Formula  Symmetry  Theory  Lowest zone-center optical phonon frequency (negative if imaginary) [cm^-1]
Ti6InSn  P-6m2  HISS  52.57